{"compound": "La6As2P3Te", "space_group": "C2/m, No. 12", "method": "r²SCAN+rVV10", "stiffness coefficient c44 [GPa]": 71.2, "stiffness coefficient c55 [GPa]": 37.4, "stiffness coefficient c66 [GPa]": 33.0, "stiffness coefficient c15 [GPa]": 17.6, "stiffness coefficient c25 [GPa]": -9.5, "stiffness coefficient c35 [GPa]": -8.1}
{"compound": "ZnIn4Ga3", "space_group": "C2/m", "method": "r²SCAN", "remark": "elastically unstable", "stiffness coefficient c44 [GPa]": 18.4, "stiffness coefficient c55 [GPa]": 2.0, "stiffness coefficient c66 [GPa]": 0.1, "stiffness coefficient c15 [GPa]": 3.6, "stiffness coefficient c25 [GPa]": 0.9, "stiffness coefficient c35 [GPa]": -2.4}
{"compound": "Zr2TiNi2Pd2As4", "space_group": "Pm, No. 6", "method": "r²SCAN", "stiffness coefficient c46 [GPa]": -0.8}
{"compound": "BaPd2Bi2", "space_group": "P21/m, No. 11", "method": "r²SCAN+rVV10", "stiffness coefficient c55 [GPa]": 27.1, "stiffness coefficient c66 [GPa]": 21.8, "stiffness coefficient c15 [GPa]": 3.7}
{"compound": "Hf2SiAsTe2", "space_group": "P-4m2", "method": "r²SCAN+rVV10", "stiffness coefficient c11 [GPa]": 170, "stiffness coefficient c12 [GPa]": 39.1, "stiffness coefficient c13 [GPa]": 21.7, "stiffness coefficient c33 [GPa]": 46.6, "stiffness coefficient c44 [GPa]": 22.0, "stiffness coefficient c66 [GPa]": 67.9}
{"compound": "PtSc6O12", "space_group": "R-3, No. 148", "method": "r²SCAN", "stiffness coefficient c11 [GPa]": 230, "stiffness coefficient c12 [GPa]": 162, "stiffness coefficient c13 [GPa]": 114, "stiffness coefficient c33 [GPa]": 292, "stiffness coefficient c44 [GPa]": 81.5, "stiffness coefficient c14 [GPa]": -33.4}
{"compound": "C18H16BrN", "space_group": "P-1, No. 2", "method": "r²SCAN+rVV10", "stiffness coefficient c44 [GPa]": 2.4, "stiffness coefficient c55 [GPa]": 6.4, "stiffness coefficient c66 [GPa]": 3.8, "stiffness coefficient c14 [GPa]": 0.0, "stiffness coefficient c15 [GPa]": 2.6, "stiffness coefficient c16 [GPa]": -0.5}
{"compound": "HfCu8In3", "space_group": "R3m", "method": "r²SCAN", "stiffness coefficient c11 [GPa]": 212, "stiffness coefficient c12 [GPa]": 97.9, "stiffness coefficient c13 [GPa]": 85.4, "stiffness coefficient c33 [GPa]": 223, "stiffness coefficient c44 [GPa]": 54.7, "stiffness coefficient c14 [GPa]": -8.9}